AlCuNi (Cmcm, no. 63)
functional: PET-OMat-S (machine-learned potential)
cell volume V: 143.7 Å³
number of atoms in the cell: 12